Computed values

r²SCAN predicts that orthorhombic CaRhZn2Ga (space group Imm2) has a field gradient Vzz (Ga) of 4.33 ×10²¹ V/m², a field gradient's asymmetry (Ga) of 0.26, a quadrupole coupling size (Ga) of 17.9 MHz and a highest NQR line (Ga) of 9.04 MHz.